Be1 Cr1 Fe1 O4 [No. 62] by DFT (r2SCAN) => volume of the unit cell 257.0 Å³, number of formula units Z 4, volume per atom 9.180 Å³
wurtzite ZnS [P63mc] by DFT (r2SCAN) => volume of the unit cell (Z = 2) 78.35 Å³, volume per atom 19.59 Å³
Cr1 Na1 O4 Ti1 [No. 11] by r²SCAN+rVV10 => unit cell volume (Z = 2) 165.1 Å³
La9 O21 Po1 Ta2 [No. 1] by r²SCANh => unit cell volume 1017 Å³, number of atoms in the cell 66
C2 Mo2 N3 Ti3 [No. 160] by PET-OMat-S (machine-learned potential) => unit cell volume (hexagonal axes, Z = 3) 300.2 Å³
NiTi2 [Fm-3m] by optB86b-vdW => unit-cell volume (Z = 4) 195.0 Å³
B1 Ga1 N2 [No. 156] by AM05 => unit cell volume 34.52 Å³, number of atoms in the cell 4
GaSnBi [I4mm] by DFT (r2SCAN) => unit cell volume 154.7 Å³, number of formula units Z 2
Ge1 Mg1 O3 [No. 155] by MACE-MPA-0 (machine-learned potential) => conventional cell volume (hexagonal axes, 30 atoms) 300.6 Å³
Pd1 Rb2 S1 Se1 [No. 12] by PBE0 => volume of the unit cell (Z = 4) 563.8 Å³
O7 Sr3 Zr2 [No. 68] by DFT (r2SCAN) => volume of the unit cell (48 atoms) 709.0 Å³
KPdU2S4 [Cmcm] by DFT (r2SCAN) => volume of the conventional unit cell 761.9 Å³, number of formula units Z 4
Al4 Pd3 Pt9 [No. 38] by DFT (PBEsol) => cell volume 462.5 Å³, number of atoms in the cell 32
B2 Nb1 Zr1 [No. 38] by OFR2 => unit cell volume 98.61 Å³, number of atoms in the cell 8
S1 Si1 U1 [No. 129] by PET-OMat-S (machine-learned potential) => unit cell volume (6 atoms) 112.5 Å³
As1 Co2 Ge1 Y1 [No. 42] by r²SCAN+rVV10 => unit cell volume (20 atoms) 310.9 Å³, volume per atom 15.55 Å³